## Pb4Sn2S2TeSe3 (C2)
r²SCAN results
density ρ: 7.130 g/cm^3
average nearest-neighbor distance ⟨dNN⟩: 2.914 Å
lattice parameter a: 7.491 Å
b-axis length: 13.17 Å
unit cell dimension c: 7.497 Å
conventional unit cell angle β: 109.7 °

## amorphous Ge–Si–S (40 at.% Ge, 23 at.% Si and 37 at.% S)
r2SCAN+rVV10 results
remark: a learned potential made the glass
density ρ: 3.296 g/cm^3
Young's modulus (Y): 50.324 GPa
CN_avg: 3.240
bond length (mean): 2.331 Å
formation energy E_f: -0.181 eV atom⁻¹

## Ag5SiO4 (Pnnm)
r²SCAN results
density ρ: 7.40 g/cm^3
energy relative to competing phases: 8 meV/atom
energy of cohesion: 4.04 eV atom⁻¹

## B2CuO4 (P4_2/mnm, #136)
r2SCAN+U results
density ρ: 4.34 g/cm^3
energy relative to competing phases: 149 meV/atom
measured: B2CuO4 (I-42d): density 3.859 g/cm³ (298 K)

## ordered Cu2Te2.5S0.5 (Pmmn, #59)
r²SCAN results
density ρ: 6.57 g/cm^3
energy relative to competing phases: 96 meV/atom
energy of cohesion: 3.01 eV atom⁻¹
DOS at EF: 0.56 per eV per atom

## Ga2O5Sn2 (C2, #5)
r2SCAN+rVV10 results
density ρ: 5.66 g/cm^3
energy of cohesion: 4.71 eV atom⁻¹

## amorphous Ga–Te–Se–S (22 at.% Ga, 21 at.% Te, 27 at.% Se and 30 at.% S)
r2SCAN+rVV10 results
remark: a learned potential made the glass
density ρ: 4.319 g/cm^3
Young's modulus (Y): 22.933 GPa
CN_avg: 2.673
bond length (mean): 2.419 Å
formation energy E_f: -0.307 eV atom⁻¹

## Sc2MgMo (Pmmm)
r²SCAN results
density ρ: 4.11 g/cm^3

## Al2As2In4NSb3 (Pm, #6)
r²SCAN results
density ρ: 5.347 g/cm^3
average nearest-neighbor distance ⟨dNN⟩: 2.461 Å
lattice parameter a: 7.392 Å
b-axis length: 4.228 Å
unit cell dimension c: 10.36 Å
conventional unit cell angle β: 90.33 °

## Al4As4CdS (R3m, #160)
r²SCAN results
density ρ: 3.94 g/cm^3
energy relative to competing phases: -11 meV/atom
energy of cohesion: 3.66 eV atom⁻¹

## GaF3 (R-3c)
r2SCAN+U results
density ρ: 4.57 g/cm^3
energy relative to competing phases: -1045 meV/atom
measured: density 4.47 g/cm³ (298 K)

## AgGa7Gd8O24 (P1, #1)
r²SCAN results
density ρ: 8.10 g/cm^3
energy relative to competing phases: 54 meV/atom
energy of cohesion: 5.86 eV atom⁻¹